1. CuAuCrO5 (space group I4/mmm): r²SCAN+U ρ 5.74 g/cm^3, E_compound − E_competing phases 253 meV atom⁻¹
2. Be2PH (space group Cmcm, #63): HSEsol theoretical band gap 2.10 eV
3. CdP2 (space group I4122): r²SCAN's bands fitted to HSE06's (with spin-orbit coupling) energy gap Eg of the band structure used, at the HSE06+SOC level 1.39 eV
4. La3SbBiAs (space group C2/c, #15), at a pressure of 2 GPa: DFT-PBEsol lowest zone-center optical phonon frequency (negative if imaginary) 62.77 cm-1